Simulation summary

DFT-PBEsol run on tetragonal ordered Mg₀.₅Zn₀.₅S (I4̄2d, tetragonal), +1% uniaxial strain along [110] finished: frequency of the lowest Γ-point optical mode (negative values denote imaginary frequencies) = 97.83 cm-1
r2SCAN + spin-orbit coupling run on monoclinic Ga₂Se₂S (Cc, monoclinic), hole carriers finished: (PF/τ)_max (300 K) = 6.7 ×10¹⁰ W/(m K² s), (PF/τ)_max (600 K) = 17 ×10¹⁰ W/(m K² s), (PF/τ)_max (900 K) = 23 ×10¹⁰ W/(m K² s)
DFT-r2SCAN run on Ca2HfTaN4 (P2/m) finished: electric field gradient (EFG) Vzz at hafnium nuclei = 5.85 ×10²¹ V/m², Hf-site field-gradient asymmetry parameter = 0.29, absolute value of the nuclear quadrupole coupling constant of hafnium = 477 MHz, max. NQR freq. (Hf) = 101 MHz, electric field gradient (EFG) Vzz at tantalum nuclei = -6.74 ×10²¹ V/m², Ta-site field-gradient asymmetry parameter = 0.15
HSE06 + spin-orbit coupling run on tetragonal SrAl₄Sb₂O₁₂ (I4/m, tetragonal), hole carriers finished: absolute Seebeck coefficient S(T = 300 K) at doping level N = 1e+18 cm⁻³ = 563 μV/K, absolute Seebeck coefficient S(T = 300 K) at doping level N = 1e+19 cm⁻³ = 366 μV/K, absolute Seebeck coefficient S(T = 300 K) at doping level N = 1e+20 cm⁻³ = 180 μV/K, absolute Seebeck coefficient S(T = 300 K) at doping level N = 1e+21 cm⁻³ = 49 μV/K
DFT-r2SCAN run on monoclinic Y₃Ru₂Ga₄ (C2/m, monoclinic) finished: interband part of Im ε(ω) at a photon energy of 3 eV = 11, interband part of Im ε(ω) at a photon energy of 5 eV = 7.4
DFT-HSE06 run on amorphous TiO2, interstitial Fe (remark: this method failed its lab check; a learned potential made the glass) finished: standard deviation of the (+4/+3) charge transition level above the VBM across sites = 0.25 eV, standard deviation of the (+3/+2) charge transition level above the VBM across sites = 0.25 eV
r2SCAN+rVV10 run on trigonal PbAm₃I₈ (P3m1, trigonal) finished: energy above the ground-state hull = 10 meV atom⁻¹, crystal binding energy relative to isolated atoms = 3.28 eV atom⁻¹, density = 6.36 g/cc, formation energy E_f calculated with spin–orbit coupling (SOC) = -1.309 eV atom⁻¹
DFT-HSE06 run on tetragonal NaLaSe₄ (P4/nbm, tetragonal) finished: theoretical smallest valence-to-conduction band separation at the same k-point = 2.18 eV, theoretical SOC-corrected band gap = 1.45 eV
DFT-r2SCAN run on MnCu3 (I4/mmm) finished: avg. Bader vol. (Mn) = 11.2 Å³, avg. Bader vol. (Cu) = 12.7 Å³
r2SCAN+rVV10 run on monoclinic InSn(BF₄)F₂ (C2, monoclinic) finished: valence-band density-of-states effective mass = 1.4 m0, effective DOS Nv (T = 300 K) = 4.3e+19 per cm³, energy spacing of the two uppermost valence bands = 2.21 eV
DFT-PBEsol run on Cd5SSe3Te (R3m) finished: ΔEf = -0.53 eV atom⁻¹
DFT-r2SCAN run on Sc3AgGa5 (P-62m) finished: electric field gradient (EFG) Vzz at scandium nuclei = -2.42 ×10²¹ V/m², Sc-site field-gradient asymmetry parameter = 0.32, absolute value of the nuclear quadrupole coupling constant of scandium = 12.9 MHz, max. NQR freq. (Sc) = 2.72 MHz, electric field gradient (EFG) Vzz at silver nuclei = -1.34 ×10²¹ V/m², Ag-site field-gradient asymmetry parameter = 0.00
DFT-r2SCAN run on monoclinic Cu₂HgSiTeS₃ (Cm, monoclinic), at 300 K finished: κL along a in a single 100 nm grain = 0.78 W/m-K, lattice contribution to the thermal conductivity along b within one grain of size 100 nm = 0.71 W/m-K, lattice thermal conductivity along the c axis within a single 100 nm grain = 0.61 W/m-K
HSEsol run on La3Y3Zn3Mg2Al (Imm2) finished: theoretical electronic band gap = 0.00 eV
r2SCAN+rVV10 run on monoclinic Pt₂RhSe₆ (C2/m, monoclinic) finished: average Bader charge of Pt = 0.14 e, average Bader charge of Rh = 0.31 e, average Bader charge of Se = -0.10 e
PBEsol, at the ground state's structure run on tetragonal CaLaAlGeN₄ (I4̄, tetragonal) finished: estimated depth of the Ce³⁺ 5d level below the conduction band edge = 0.57 eV
DFT (LDA) run on tetragonal ordered Ga₀.₆Al₀.₄As(1 0 0) surface (I4̄m2, tetragonal), 4.0 Å film (remark: doubtful: it includes the strain energy of another functional's geometry) finished: surface formation energy = 0.70 J/m²
PBEsol+DMFT run on IrNi4 (Immm) finished: largest persistent d-electron local moment in the paramagnet = 0.284 μB, max. instantaneous d moment = 1.060 μB, effective mass enhancement = 1.808
r2SCAN with HSE06 band edges run on tetragonal Al₂CS (I4̄2d, tetragonal), carbon self-interstitial (remark: further charges may be stable) finished: double donor level (+/2+) above Ev = 1.34 eV, double donor level (+/2+) below Ec = 1.19 eV
DFT-PBEsol run on SrNi2Ge (P63/mmc) finished: theoretical electronic band gap = 0.00 eV
DFT-r2SCAN run on orthorhombic CsCdP₃O₉ (Pnma, orthorhombic), at 300 K finished: κL along a in a single 100 nm grain = 0.59 W/m-K
SevenNet-0 (machine-learned potential) run on wurtzite InSb (P63mc), +3% shear strain between [0001] and [1-100] finished: frequency of the lowest Γ-point optical mode (negative values denote imaginary frequencies) = 36.75 cm-1
PET-OMat-S (machine-learned potential) run on monoclinic Li₂Ba₂ZrS₅ (C2/m, monoclinic) finished: ΔEf = -1.75 eV atom⁻¹
DFT-r2SCAN run on orthorhombic SrZnOSe (Cmc2₁, orthorhombic) (remark: signs depend on the cell's orientation) finished: second-order nonlinear coefficient d33 = 2.85 pm/V, second-order nonlinear coefficient d31 = -2.08 pm/V, second-order nonlinear coefficient d32 = -0.23 pm/V